{"formula": "monoclinic Ga2O3", "case": "complex formed by Mg replacing Ga and Ca replacing Ga", "xc": "HSE06 hybrid DFT", "binding energy (positive if they attract) (Ca_Ga(0) + Mg_Ga(0) → Ca_Ga–Mg_Ga(0)) [eV]": 0.18, "binding energy (positive if they attract) (Ca_Ga(-1) + Mg_Ga(0) → Ca_Ga–Mg_Ga(-1)) [eV]": -0.09, "binding energy (positive if they attract) (Ca_Ga(-1) + Mg_Ga(-1) → Ca_Ga–Mg_Ga(-2)) [eV]": -0.46}
{"formula": "monoclinic HfO2", "case": "complex formed by In replacing Hf and Ca replacing Hf", "xc": "HSE06 hybrid DFT", "remark": "the host may rearrange around Ca_Hf–In_Hf(0); the host may rearrange around Ca_Hf(0)", "binding energy (positive if they attract) (Ca_Hf(0) + In_Hf(0) → Ca_Hf–In_Hf(0)) [eV]": 0.91}
{"formula": "GaAs", "case": "complex formed by Sn replacing Ga and Si replacing Ga", "xc": "HSE06 hybrid DFT", "binding energy (positive if they attract) (Si_Ga(+1) + Sn_Ga(+1) → Si_Ga–Sn_Ga(+2)) [eV]": -0.27}
{"formula": "AlN", "case": "complex formed by a N self-interstitial and O replacing N", "xc": "HSE06 hybrid DFT", "remark": "O_N–N_i(+3) is lower with its parts further apart; the host may rearrange around O_N–N_i(+3)", "binding energy (positive if they attract) (O_N(+1) + N_i(+2) → O_N–N_i(+3)) [eV]": -1.58}
{"formula": "alpha-Al2O3", "sg": "R-3c", "case": "C on O's site next to C on O's site", "xc": "HSE06 hybrid DFT", "remark": "C_O–C_O(+4) may not be converged; the host may rearrange around C_O–C_O(+4); a level of C_O–C_O may be missing", "binding energy (positive if they attract) (C_O(+2) + C_O(+2) → C_O–C_O(+4)) [eV]": 3.21}
{"formula": "4H-SiC", "sg": "P63mc", "case": "P on C's site next to interstitial O", "xc": "HSE06 hybrid DFT", "binding energy (positive if they attract) (P_C(+1) + O_i(-2) → P_C–O_i(-1)) [eV]": 0.96}
{"formula": "GaN", "case": "complex formed by F in an interstitial position and C replacing Ga", "xc": "r2SCAN meta-GGA", "remark": "C_Ga–F_i can rearrange into a lower defect; F_i can rearrange into a lower defect", "binding energy (positive if they attract) (C_Ga(+1) + F_i(0) → C_Ga–F_i(+1)) [eV]": 1.70, "binding energy (positive if they attract) (C_Ga(+1) + F_i(-1) → C_Ga–F_i(0)) [eV]": 1.46}